{"formula": "ZnAsS3", "sg": "C2/m", "xc": "HSE06+D3", "cell volume (Z = 4) [Å³]": 421.5}
{"formula": "TiWN", "sg": "P3m1", "xc": "r2SCAN", "unit cell volume [Å³]": 36.26, "number of atoms in the cell": 3}